{"formula": "Cs2O", "sg": "R-3m", "xc": "PBE", "unit cell volume (hexagonal axes, Z = 3) [Å³]": 355.9, "volume per atom [Å³]": 39.55}
{"formula": "La4Al4SeS", "sg": "C2/m", "xc": "HISS", "volume of the unit cell [Å³]": 522.2, "number of formula units Z": 2}
{"formula": "SnS", "sg": "P213", "xc": "PBE", "unit cell volume [Å³]": 221.8, "number of atoms in the cell": 8}
{"formula": "CrRuO3", "sg": "R3c", "xc": "PET-OMat-S (machine-learned potential)", "remark": "not the ground state", "unit cell volume (hexagonal axes, 30 atoms) [Å³]": 318.6, "volume per atom [Å³]": 10.62}
{"formula": "Pt4In", "sg": "Imma", "xc": "r²SCAN+rVV10", "unit cell volume [Å³]": 322.1, "number of atoms in the cell": 20, "volume per atom [Å³]": 16.10}
{"formula": "Pb4ZnS3Se2", "sg": "I4mm", "xc": "PET-OMat-S (machine-learned potential)", "volume of the conventional unit cell (Z = 2) [Å³]": 536.4, "volume per atom [Å³]": 26.82}
{"formula": "KOsH2Br8", "sg": "P-1", "xc": "r²SCAN+rVV10", "cell volume [Å³]": 347.4, "number of formula units Z": 1, "volume per atom [Å³]": 28.95}
{"formula": "WRh7", "sg": "Fm-3m", "xc": "PBEsol", "unit-cell volume [Å³]": 438.7, "number of atoms in the cell": 32, "volume per atom [Å³]": 13.71}
{"formula": "GeSi2O6", "sg": "C2", "xc": "rigid-ion Morse (force field)", "volume of the conventional unit cell (18 atoms) [Å³]": 247.2}
{"formula": "rock-salt thulium monoarsenide", "sg": "Fm-3m", "xc": "PBE", "unit-cell volume [Å³]": 189.1, "number of formula units Z": 4}
{"formula": "Cd2SeS", "sg": "I-42d", "xc": "r²SCAN+rVV10", "unit-cell volume [Å³]": 426.4, "number of formula units Z": 4}
{"formula": "SrHgAs", "sg": "P-6m2", "xc": "PET-OMAD-S (machine-learned potential)", "cell volume V (3 atoms) [Å³]": 80.17}
{"formula": "LuB12", "sg": "Fm-3m", "xc": "PBEsol+SOC", "conventional cell volume (Z = 4) [Å³]": 407.4, "volume per atom [Å³]": 7.834}
{"formula": "Fe3In", "sg": "Pm-3m", "xc": "MACE-MPA-0 (machine-learned potential)", "unit cell volume [Å³]": 55.96, "number of atoms in the cell": 4}
{"formula": "ordered Mg0.25Zn0.75Se0.125S0.125Te0.75", "sg": "Cm", "xc": "PBEsol", "volume of the conventional unit cell [Å³]": 867.6, "number of atoms in the cell": 32, "volume per atom [Å³]": 27.11}
{"formula": "Ca7SnN6", "sg": "Ibam", "xc": "r2SCAN", "unit cell volume (Z = 4) [Å³]": 944.7}
{"formula": "La4Ir6O19", "sg": "I23", "xc": "r2SCAN", "unit-cell volume [Å³]": 744.7, "number of formula units Z": 2}
{"formula": "Li3ScNi2", "sg": "P3", "xc": "r2SCAN", "unit cell volume (Z = 12) [Å³]": 1135, "volume per atom [Å³]": 15.76}
{"formula": "melilite-type Sr2CuSi2O7", "xc": "PBEsol", "volume of the conventional unit cell (Z = 2) [Å³]": 330.4}
{"formula": "ordered ScTe0.5S0.5", "sg": "P4/mmm", "xc": "r2SCAN", "volume of the conventional unit cell (4 atoms) [Å³]": 87.95}
{"formula": "HgSnNAs", "sg": "P3m1", "xc": "PBE", "volume of the conventional unit cell [Å³]": 93.65, "number of atoms in the cell": 4}
{"formula": "cubic BaZrO3", "sg": "Pm-3m", "xc": "RPBE", "cell volume V [Å³]": 77.20, "number of formula units Z": 1, "volume per atom [Å³]": 15.44}
{"formula": "Ba2SeCl2", "sg": "P-3m1", "xc": "r²SCAN+rVV10", "unit cell volume [Å³]": 168.5, "number of atoms in the cell": 5, "volume per atom [Å³]": 33.70}
{"formula": "In2GaN2As", "sg": "P3m1", "xc": "PBEsol", "cell volume V [Å³]": 105.8, "number of formula units Z": 1}
{"formula": "Al6P5As", "sg": "C222", "xc": "GFN1-xTB (tight binding)", "volume of the conventional unit cell (24 atoms) [Å³]": 514.8}
{"formula": "Sn3InO", "sg": "Pm-3m", "xc": "LDA", "cell volume V (Z = 1) [Å³]": 109.6, "volume per atom [Å³]": 21.92}
{"formula": "InB4PSb4", "sg": "I-4", "xc": "PBEsol", "unit cell volume [Å³]": 375.4, "number of atoms in the cell": 20}
{"formula": "BaLaPSe", "sg": "R3m", "xc": "HSE06", "unit cell volume (hexagonal axes) [Å³]": 381.8, "number of atoms in the cell": 12, "volume per atom [Å³]": 31.82}
{"formula": "BaSrZn2SiAl", "sg": "P3m1", "xc": "r2SCAN", "conventional cell volume [Å³]": 161.2, "number of formula units Z": 1}
{"formula": "C9H12N4O3", "sg": "P-1", "xc": "r²SCAN+rVV10", "conventional cell volume [Å³]": 490.0, "number of atoms in the cell": 56, "volume per atom [Å³]": 8.750}
{"formula": "Y4RhIn", "sg": "F-43m", "xc": "r2SCAN", "volume of the unit cell [Å³]": 2560, "number of atoms in the cell": 96, "volume per atom [Å³]": 26.67}
{"formula": "Mg3ZnIn2", "sg": "Amm2", "xc": "PET-MAD-S 1.6 (machine-learned potential)", "unit-cell volume [Å³]": 254.5, "number of formula units Z": 2}